DFT results

Task: estimate the r2SCAN meta-GGA result for orthorhombic MgGe2O3 (space group #62).
Answer: net magnetic moment 0.00 μB per formula unit

Q: What does r2SCAN meta-GGA give for monoclinic Gd2MoO6?
A: The net magnetic moment is 0.00 μB per formula unit.

Q: What does WC give for monoclinic CrTi2HfN4 (space group #8) (remark: another spin order may be lower)?
A: The net magnetic moment is 0.88 μB per formula unit.

Task: estimate the r2SCAN+rVV10 result for monoclinic Pt3Te26 (space group #12).
Answer: net magnetic moment 0.00 μB per formula unit

Task: estimate the BEEF-vdW result for Ca2FeO3 (space group Immm) (remark: not the ground state).
Answer: net magnetic moment 0.00 μB per formula unit

Task: estimate the r2SCAN meta-GGA result for Pt3CuZn4 (space group I4/mmm).
Answer: net magnetic moment 0.00 μB per formula unit

Q: What does r2SCAN meta-GGA give for hexagonal KSnAs (space group #186)?
A: The net magnetic moment is 0.00 μB per formula unit.

Q: What does r2SCAN meta-GGA give for FeAl4Si (space group I4/mcm)?
A: The net magnetic moment is 0.00 μB per formula unit.

Q: What does r2SCAN+rVV10 give for hexagonal LuAP (space group #194)?
A: The net magnetic moment is 0.00 μB per formula unit.

Task: estimate the r2SCAN+U result for orthorhombic nickel(III) phosphate (space group #33).
Answer: net magnetic moment 0.00 μB per formula unit

Task: estimate the r2SCAN meta-GGA result for orthorhombic BeIn2SnAs2P2 (space group #42).
Answer: net magnetic moment 0.00 μB per formula unit

Task: estimate the HSE06 hybrid DFT result for rhombohedral Na3Y3HgO7 (space group #146).
Answer: net magnetic moment 0.00 μB per formula unit